Computed values

Crystal	Symmetry	Case	Theory	γ_el [mJ/(mol K²)]	observed
rhodium antimonide (Rh₂Sb)	Pnma	-	PBEsol+DMFT	5.106	-
iron gallium silicide (Fe₅Ga₄Si)	P4/mmm	on the lattice of Fe5Al4Si	PBEsol+DMFT	53.96	-
palladium copper bromide (PdCuBr₆)	C2/m	ultrathin sheet, 2 layers	PBEsol+DMFT	21.592	-
La-Rh-In compound La₃RhIn₄	Im-3m	-	PBEsol+DMFT	31.072	-
Fe2AlCd11	Cm	-	PBEsol+DMFT	113.90	-
Sc2Co3Ga	R-3m	-	PBEsol+DMFT	19.530	-
Ti-Nb-Sn compound TiNb₂Sn	P4₂/mmc	-	PBEsol+DMFT	20.688	-
iron germanide (FeGe₂)	Fmmm	-	PBEsol+DMFT	25.359	-
Mo-Al compound Mo₂Al₃	I4/mmm	at 4.5 GPa	PBEsol+DMFT	6.640	-
α-Ti	P6₃/mmc	+4.5% shear strain between [11-20] and [1-100]	PBEsol+DMFT	3.203	unstrained Ti (P63/mmc): Sommerfeld coefficient = 3.3 mJ/(mol K²) (low temperature)
palladium platinum selenide (PdPt₃Se₈)	R-3	+0.8% biaxial strain in the (0001) plane	PBEsol+DMFT	14.56	-
B27 TiSi	-	-	PBEsol+DMFT	1.350	-